crystal	space group	case	theory	remark	result
Cs2PaI5F	I4mm	-	r2SCAN+rVV10	-	number of electrons in occupied 5p states per Cs atom 6.0; mean energy of the filled cesium 5p states measured from the valence band edge -9.18 eV; number of electrons in occupied 6d states per Pa atom 1.8; mean energy of the filled protactinium 6d states measured from the valence band edge -3.92 eV; number of electrons in occupied 5f states per Pa atom 1.9; mean energy of the filled protactinium 5f states measured from the valence band edge -1.15 eV
Ti3VC2N2	R-3m	on the lattice of Ti3TaC2N2	r2SCAN meta-GGA	-	DOS within ~0.2 eV of E_F 0.441 states/eV per atom
aluminum monosulfide	P6_3/mmc	-	r2SCAN+rVV10	-	closest Al–S contact distance 2.31 Å
CaFe2Al2C	P4/mmm	-	r2SCAN meta-GGA	-	volume per atom 15 Å^3/atom
Na2PbBr4	C2/m	-	rev-vdW-DF2	doubtful: it includes the strain energy of another functional's geometry	E_f -1.4 eV atom⁻¹
zinc tetrafluoroborate	C2/c	-	r2SCAN+rVV10	-	shear elastic modulus 6.9 GPa; tensile modulus 17.5 GPa; Poisson's ratio 0.27; crystal density 3.16 g/cc; bulk modulus 8.7 GPa; universal elastic anisotropy index 6.0
RbMg4As2P	P4/mmm	-	PBEsol, with HSE06's band energies	-	hole momentum relaxation time 9 fs; hole mobility μ_h along the tetragonal, trigonal or hexagonal c axis 26 cm² V⁻¹ s⁻¹; mobility of holes along the most favourable axis, computed using full matrix elements 26 cm² V⁻¹ s⁻¹; absolute value of the Seebeck coefficient S at p = 10¹⁸ cm⁻³ (p-type, same model) 570 uV/K; hole DOS effective mass from the HSE06 band structure 2.29 m₀; μ_n in the basal plane of a hexagonal, trigonal or tetragonal structure 100 cm² V⁻¹ s⁻¹
HgPbZn2S3Se	Cm	-	r2SCAN+rVV10	-	m_e* 0.28 m₀
NbRuGa	P-62m	-	r2SCAN meta-GGA	-	E_f -0.4 eV atom⁻¹
CuMo2SbO8	C2/c	-	HSE06 + spin-orbit coupling	-	undoped conductivity σ divided by scattering time τ at 900 K 0.0012 ×10¹⁸ per Ω m s
LaInTe2	Amm2	at 300 K	r2SCAN+rVV10	-	median free path of the heat carriers 6.7 nm; median group speed of heat-conducting phonon modes 1.7 km s⁻¹; κ-weighted median phonon relaxation time 3.9 ps
Y3Ru2Tl	P4/mmm	-	r2SCAN meta-GGA	-	number of electrons in occupied 6p states per Tl atom 2.1; DOS-weighted average of E − E_F over occupied Tl 6p states -1.99 eV
NbS2Cl2	C2/m	at 300 K	r2SCAN+rVV10	-	median group velocity of heat-carrying phonons along the direction of lowest thermal conductivity 1.5 km s⁻¹; τ_median of heat carriers along the axis of smallest κ 28 ps
ZrRhSi	Pnma	-	r2SCAN meta-GGA	-	superconducting gap Δ 0.42 meV; relative variation of the superconducting energy gap Δ 39 %; London length λ_L 81 nm; superconducting coherence length 100 nm; electronic heat capacity coefficient renormalised by electron-phonon coupling 6.5 mJ/(K² mol of formula units); sum of the spin-up and spin-down DOS at the Fermi energy 0.58 per eV per atom
cubic gallium arsenide	-	copper substitutional on gallium paired with an interstitial lithium atom	r2SCAN meta-GGA	-	complex binding energy (> 0 is attractive) for Cu_Ga^{-} + Li_i^{+} ⇌ (Cu_Ga-Li_i)^{0} 0.55 eV; complex binding energy (> 0 is attractive) for Cu_Ga^{2-} + Li_i^{+} ⇌ (Cu_Ga-Li_i)^{-} 0.84 eV
C4H7I2NS2	Cc	at 10 GPa	HSE06+D3(BJ)	-	calculated E_g^dir 3.111 eV; direction-averaged hole mass m_h (harmonic mean) 1.454 m₀
C17H17N3	P-1	-	r2SCAN+rVV10	-	⟨V_Bader⟩(C) 10.5 Å^3; ⟨V_Bader⟩(H) 6.7 Å^3; ⟨V_Bader⟩(N) 13.1 Å^3
Mo2TeSe3	Pm	-	r2SCAN+rVV10	-	main component V_zz of the EFG tensor at Te 44.8 ×10²¹ V/m²; tellurium electric field gradient (EFG) asymmetry parameter 0.52
ErYCBr2	P3m1	-	r2SCAN+rVV10 shifted to the HSE06 gap	4f levels left out	calculated absorption onset relative to the band gap 0.12 eV; threshold energy for direct absorption of 10 per micrometer 1.69 eV; direct contribution to the absorption coefficient at 589 nm 19 per μm; theoretical maximum power conversion efficiency of a 0.5 μm thick solar cell from direct absorption 27.3 %
β-antimony tetroxide	C2/c	-	r2SCAN meta-GGA	-	highest lattice vibrational frequency 809 cm⁻¹; average phonon frequency ⟨ω⟩ 365 cm⁻¹; Debye temperature from the mean lattice vibrational frequency 700 K; max. phononic bandgap width 33 cm⁻¹; ZPE 67.8 meV atom⁻¹; constant-volume specific heat capacity at 298 K 0.369 kJ/(kg K)
Y4Ag3Sn	I4/mmm	-	r2SCAN meta-GGA	-	second-order elastic constant C11 115 GPa; second-order elastic constant C12 43.7 GPa; second-order elastic constant C13 55.1 GPa; second-order elastic constant C33 102 GPa; second-order elastic constant C44 34.5 GPa; second-order elastic constant C66 21.9 GPa
NaCuSe	P4/nmm	negative charge carriers (e⁻)	r2SCAN + spin-orbit coupling	The undoped crystal's own electrons and holes change the coefficient by 10 μV/K or more up to 10¹⁸ per cm³ at 900 K, and the second set's often at heavier doping and lower temperature too. Those values hang on the gap, and on giving electrons and holes the same relaxation time. r2SCAN usually makes a gap too narrow. HSE06 gives these bands a gap of 1.16 eV	Seebeck coefficient at 600 K and a carrier concentration of 1e+18 cm⁻³ -319 uV/K; Seebeck coefficient at 600 K and a carrier concentration of 1e+19 cm⁻³ -149 uV/K; Seebeck coefficient at 600 K and a carrier concentration of 1e+20 cm⁻³ -50 uV/K
C6H3B3F9K3(011) slab	P-1	terminated by F over F, half a plane of K, BF, H and F, from the bulk band edges	r2SCAN+rVV10	-	surface EA 1.9 eV
RbW2MoO8	P-3m1	-	r2SCAN+U	-	volume per atom 19 Å^3/atom